C6H12Cl2GeSe2 (Cmc2_1) / r²SCAN+rVV10 / volume of the unit cell (Z = 4) 1088 Å³
BaC4Mg3N8 (R-3m) / r2SCAN / volume of the unit cell (hexagonal axes, 48 atoms) 620.1 Å³ / volume per atom 12.92 Å³
TiNi3Al4 (I4/mmm) / MEAM (force field) (remark: doubtful: it relaxed to a cell whose proportions differ from the given one's by over 8%) / volume of the unit cell 214.2 Å³ / number of formula units Z 2
ordered Ga0.25Al0.75P0.5As0.5 (Amm2) / PET-OMat-S+D3(BJ) (machine-learned potential) / volume of the unit cell (16 atoms) 343.4 Å³
O4PtRu (Cmmm) / r2SCAN / volume of the unit cell (Z = 2) 128.3 Å³ / volume per atom 10.69 Å³
CaCuNiZn (R3m) / r2SCAN / volume of the unit cell (hexagonal axes) 218.4 Å³ / number of atoms in the cell 12
C3HfN3Nb3Ti2 (Cm) / MACE-MPA-0 (machine-learned potential) / volume of the unit cell 261.0 Å³ / number of formula units Z 2 / volume per atom 10.88 Å³
dichromium nitride (P4_2/mnm) / SevenNet-l3i5 (machine-learned potential) / volume of the unit cell 59.75 Å³ / number of atoms in the cell 6
scandium oxyiodide (C2/m) / r²SCAN+D3(BJ) / volume of the unit cell (24 atoms) 535.3 Å³
Ba2O6PbZr (Fm-3m) / r2SCAN / volume of the unit cell (Z = 4) 611.2 Å³ / volume per atom 15.28 Å³
indium phosphide / PET-OMat-S (machine-learned potential) / volume of the unit cell (Z = 4) 211.6 Å³ / volume per atom 26.45 Å³
indium arsenate (I4_1/amd) / r2SCAN / volume of the unit cell 289.9 Å³ / number of formula units Z 4
AuIn4Rh (P4/mmm) / PBEsol / volume of the unit cell (Z = 1) 131.4 Å³ / volume per atom 21.90 Å³
F2HfO6P2 (P-3m1) / r²SCAN+D3(BJ) / volume of the unit cell 145.6 Å³ / number of atoms in the cell 11
ZrWO4 (Pc) / SevenNet-0 (machine-learned potential) / volume of the unit cell 144.3 Å³ / number of formula units Z 2 / volume per atom 12.02 Å³
B2MnNi3O8 (Pmc2_1) / PBE+U / volume of the unit cell 268.2 Å³ / number of formula units Z 2 / volume per atom 9.580 Å³
C6H11NO4 (C2) / r²SCAN+rVV10 / volume of the unit cell (Z = 4) 713.7 Å³
Co3Li5Ni2O10 (P-1) / r²SCAN+U / volume of the unit cell (20 atoms) 164.8 Å³
C5H14Cl4N3Sb (P-1) / r²SCAN+rVV10 / volume of the unit cell (Z = 2) 634.5 Å³ / volume per atom 11.75 Å³
Ca2Ga6In (P-3m1) / r2SCAN / volume of the unit cell (Z = 1) 186.3 Å³
Cu3Au-type NaPb3 / SCAN / volume of the unit cell 114.5 Å³ / number of atoms in the cell 4
In2GaAs3 (Imm2) / PET-OMat-S (machine-learned potential) / volume of the unit cell 331.3 Å³ / number of atoms in the cell 12
AlBBe (F-43m) / r2SCAN / volume of the unit cell 121.2 Å³ / number of formula units Z 4 / volume per atom 10.10 Å³
L10 CuNi (P4/mmm) / PBE / volume of the unit cell 22.70 Å³ / number of formula units Z 1